- Bi2SrO6 (space group P-31m): DFT-r2SCAN unit cell volume 144.3 Å³, number of atoms in the cell 9, volume per atom 16.03 Å³
- PbCa3Se (space group Pm-3m): r²SCAN+rVV10 unit cell volume (Z = 1) 161.4 Å³, volume per atom 32.28 Å³
- ScAsTe (space group P4/nmm): DFT-r2SCAN unit cell volume 134.2 Å³, number of formula units Z 2
- BiTeCl (space group P4/nmm): r²SCAN+rVV10 unit cell volume 162.5 Å³, number of formula units Z 2
- CaAsP (space group Pm): DFT-r2SCAN unit cell volume 130.6 Å³, number of atoms in the cell 6
- WTiN3 (space group C2/m): DFT-r2SCAN unit cell volume (140 atoms) 1394 Å³
- NaCaVCl6 (space group P-31c): r²SCAN+U+rVV10 unit cell volume (18 atoms) 441.5 Å³
- Ir5WBaB2 (space group P4/mmm): DFT-PBE unit cell volume (9 atoms) 148.1 Å³, volume per atom 16.46 Å³
- Zn5STe4 (space group R3m): DFT-HSE06 unit cell volume (hexagonal axes) 814.2 Å³, number of atoms in the cell 30
- 3R-NbS2 (space group R3m): r²SCAN+rVV10 unit cell volume (hexagonal axes) 177.6 Å³, number of atoms in the cell 9
- Ga3PdSr2 (space group Fmmm): BEEF-vdW unit cell volume 1256 Å³, number of atoms in the cell 48
- FeRuSr2O6 (space group P4/mmm): DFT-PBEsol unit cell volume 114.6 Å³, number of atoms in the cell 10, volume per atom 11.46 Å³
- AlCo2Y2 (space group Immm): DFT-r2SCAN unit cell volume (Z = 2) 191.2 Å³, volume per atom 19.12 Å³
- Co2SrN2 (space group I4/mcm): PET-OMat-S (machine-learned potential) unit cell volume 309.0 Å³, number of atoms in the cell 20
- PdSr2H4 (space group R3m): r²SCAN+rVV10 unit cell volume (hexagonal axes) 346.3 Å³, number of formula units Z 3
- B2 GaRu (space group Pm-3m): rVV10 unit cell volume (2 atoms) 28.42 Å³
- Zr4Nb2B3C (space group C2): DFT-PBEsol unit cell volume 305.8 Å³, number of formula units Z 2, volume per atom 15.29 Å³
- Ga7P2Bi2Sb3 (space group R3m): SevenNet-l3i5 (machine-learned potential) unit cell volume (hexagonal axes) 1152 Å³, number of atoms in the cell 42, volume per atom 27.44 Å³
- Al2Sr3C12 (space group P-6m2): r²SCAN+rVV10 unit cell volume (17 atoms) 234.3 Å³
- NaLiMn3S4 (space group P-42m): DFT-r2SCAN unit cell volume (Z = 1) 197.5 Å³, volume per atom 21.94 Å³
- ZrTa3V8 (space group P3m1): DFT-r2SCAN unit cell volume 183.2 Å³, number of atoms in the cell 12, volume per atom 15.27 Å³
- ZrH2Si2O5 (space group C2): r²SCAN+D4 unit cell volume (20 atoms) 315.6 Å³
- Pb3Sn5Ru (space group P-62m): r²SCAN+SOC unit cell volume (9 atoms) 238.9 Å³
- Ba4N2I (space group R-3m): r²SCAN+rVV10 unit cell volume (hexagonal axes) 692.0 Å³, number of atoms in the cell 21, volume per atom 32.95 Å³